Simulation summary

formula  symmetry  method  result
Ra4CaSe5  R-3m  r2SCAN+rVV10  calculated least direct gap 2.62 eV; calculated band gap with spin-orbit coupling 2.26 eV
InAsO4  I41/a  r²SCAN  calculated least direct gap 2.32 eV
CsCuThTe3  Cmcm  HSE  calculated least direct gap 1.81 eV; calculated band gap with spin-orbit coupling 1.55 eV
La3MoN5  I4/mcm  HSE  calculated least direct gap 1.58 eV; calculated band gap with spin-orbit coupling 1.48 eV